Simulation summary

Q: What does r2SCAN give for IrSrBaO4 (No. 107)?
A: The states at the Fermi level is 0.31 per eV per atom.

Task: estimate the r2SCAN result for AlPtLu (No. 62).
Answer: states at the Fermi level 0.39 per eV per atom

Task: estimate the r2SCAN result for Ru3Ta2 (No. 139).
Answer: states at the Fermi level 0.51 per eV per atom

Task: estimate the r2SCAN result for Ir2CeSi (No. 141).
Answer: states at the Fermi level 0.71 per eV per atom